| formula | space group | case | functional | result | experiment |
|---|---|---|---|---|---|
| LiPa4O10 | I4/m | - | r²SCAN | energy above the convex hull 0.0 meV per atom; cohesive energy per atom 7.44 eV per atom; N(EF) 0.41 per eV per atom; band value of the electronic specific heat coefficient 14.4 mJ/(mol K²); theoretical density 9.39 g/cm^3; formation enthalpy with spin-orbit coupling -3.766 eV per atom | - |
| Hf₂N₂S | P-3m1, no. 164 | - | PBEsol | entropy at 298.15 K 109.30 J/(mol K) | - |
| chalcopyrite CuBSe₂ | - | - | r²SCAN | αV/3 (300 K) 8.926 10⁻⁶/K; average Grüneisen parameter at 300 K 1.256; Cp at 300 K 85.92 J/(mol K); entropy at 298.15 K 108.40 J/(mol K) | - |
| Sn₂Sb₂Se₅ | P-3m1, no. 164 | - | r2SCAN+rVV10 | phonon contribution to the entropy (T = 50 K) 74.7 J/(mol K); phonon contribution to the entropy (T = 100 K) 185.4 J/(mol K); phonon contribution to the entropy (T = 200 K) 326.7 J/(mol K); phonon contribution to the entropy (T = 298 K) 414.0 J/(mol K); phonon contribution to the entropy (T = 600 K) 568.8 J/(mol K); phonon contribution to the entropy (T = 1000 K) 683.1 J/(mol K) | Sn2Sb2Se5 (phase not stated): standard entropy 396.8 J/(mol K) (298 K, EMF) |
| barium bismuth oxyborate (BaBiBO4) | P2₁/m, no. 11 | - | r²SCAN | heat capacity at constant volume (50 K) 33.6 J/(mol K); heat capacity at constant volume (100 K) 62.3 J/(mol K); heat capacity at constant volume (200 K) 101.5 J/(mol K); heat capacity at constant volume (298 K) 126.0 J/(mol K); heat capacity at constant volume (600 K) 157.5 J/(mol K); heat capacity at constant volume (1000 K) 168.0 J/(mol K) | - |
| Y3Zr3TaN8 | R-3m | - | r²SCAN | energy above the convex hull 41 meV per atom; cohesive energy per atom 6.86 eV per atom; N(EF) 0.16 per eV per atom; band value of the electronic specific heat coefficient 5.7 mJ/(mol K²); theoretical density 6.82 g/cm^3; formation enthalpy with spin-orbit coupling -1.817 eV per atom | - |
| CaEuPd₄Tl₂ | P-6m2, no. 187 | - | r²SCAN | energy above the convex hull 12 meV per atom; cohesive energy per atom 3.68 eV per atom; N(EF) 0.54 per eV per atom; band value of the electronic specific heat coefficient 10.16 mJ/(mol K²); theoretical density 9.94 g/cm^3; formation enthalpy with spin-orbit coupling -0.588 eV per atom | - |
| C₈H₄CuN₄NiS₄ | P4₂/mmc, no. 131 | - | r2SCAN+rVV10 | heat capacity at constant volume (50 K) 57 J/(mol K); heat capacity at constant volume (100 K) 117 J/(mol K); heat capacity at constant volume (200 K) 207 J/(mol K); heat capacity at constant volume (298 K) 275 J/(mol K); heat capacity at constant volume (600 K) 403 J/(mol K); heat capacity at constant volume (1000 K) 471 J/(mol K) | - |
| RhNi₄Cu₄ | I4/mmm, no. 139 | (110) surface plane, 10.7-Å-thick slab | PBEsol+DMFT | linear specific heat coefficient γ 75.798 mJ/(mol K²) | - |
| La₅Rh₄ | Pnma, no. 62 | - | r²SCAN | energy above the convex hull 27 meV per atom; cohesive energy per atom 5.33 eV per atom; N(EF) 0.58 per eV per atom; band value of the electronic specific heat coefficient 12.24 mJ/(mol K²); theoretical density 8.21 g/cm^3 | La5Rh4 (phase not stated): Sommerfeld coefficient 18.81 mJ/(mol K²) |
| distrontium cerium oxide (Sr2CeO4) | Pbam, no. 55 | - | r²SCAN | phonon contribution to the entropy (T = 50 K) 11.9 J/(mol K); phonon contribution to the entropy (T = 100 K) 46.9 J/(mol K); phonon contribution to the entropy (T = 200 K) 119.0 J/(mol K); phonon contribution to the entropy (T = 298 K) 175.0 J/(mol K); phonon contribution to the entropy (T = 600 K) 287.7 J/(mol K); phonon contribution to the entropy (T = 1000 K) 374.5 J/(mol K) | - |
| Ba₄AgCuO₆ | Cmcm, no. 63 | - | r²SCAN | heat capacity at constant volume (50 K) 77 J/(mol K); heat capacity at constant volume (100 K) 155 J/(mol K); heat capacity at constant volume (200 K) 232 J/(mol K); heat capacity at constant volume (298 K) 262 J/(mol K); heat capacity at constant volume (600 K) 289 J/(mol K); heat capacity at constant volume (1000 K) 295 J/(mol K) | - |